crystal	space group	method	remark	mean density of states in a window of roughly ±0.2 eV centred on EF [states/eV per atom]
intermetallic HfPdGa	P-62m	DFT-PBEsol	doubtful	0.370